DFT results

Task: estimate the r2SCAN result for melt-quenched amorphous W–Nb–B (70 at.% W, 12 at.% Nb and 18 at.% B) (remark: a learned potential made the glass; this method failed its lab check).
Answer: thermal conductivity (electron + phonon) at 100 K 2.02 W m-1 K-1, thermal conductivity (electron + phonon) at 150 K 2.85 W m-1 K-1, thermal conductivity (electron + phonon) at 200 K 3.65 W m-1 K-1, thermal conductivity (electron + phonon) at 250 K 4.43 W m-1 K-1, thermal conductivity (electron + phonon) at 400 K 6.78 W m-1 K-1 and thermal conductivity (electron + phonon) at 500 K 8.41 W m-1 K-1

Q: What does r2SCAN give for glassy W–Mo–N (56 at.% W, 5 at.% Mo and 39 at.% N) (remark: a learned potential made the glass; this method failed its lab check)?
A: The thermal conductivity (electron + phonon) at 100 K is 1.44 W m-1 K-1, the thermal conductivity (electron + phonon) at 150 K is 2.02 W m-1 K-1, the thermal conductivity (electron + phonon) at 200 K is 2.55 W m-1 K-1, the thermal conductivity (electron + phonon) at 250 K is 3.07 W m-1 K-1, the thermal conductivity (electron + phonon) at 400 K is 4.59 W m-1 K-1 and the thermal conductivity (electron + phonon) at 500 K is 5.61 W m-1 K-1.